{"formula": "hexagonal B₄ReRu", "sg": "P6̄m2", "xc": "DFT (LDA)", "reflectance at 58.4 nm by TDDFT [%]": 40.4, "reflectance at 30.4 nm by TDDFT [%]": 1.05, "depth of absorption at 58.4 nm by TDDFT [nm]": 5.7, "depth of absorption at 30.4 nm by TDDFT [nm]": 31.3}